Calculated properties

DFT-HSE06 gives orthorhombic BaP₁₄Zn (space group No. 62) a theoretical VBM–CBM gap of 1.80 eV.
DFT-HSE06 gives O_P in rhombohedral OPYZn (space group No. 166) (remark: further charges may be stable) a (+1/-1) thermodynamic transition level above the valence band edge of 0.29 eV, a (+1/-1) thermodynamic transition level below the conduction band edge of 1.75 eV, a (-1/-3) thermodynamic transition level above the valence band edge of 1.89 eV and a (-1/-3) thermodynamic transition level below the conduction band edge of 0.16 eV.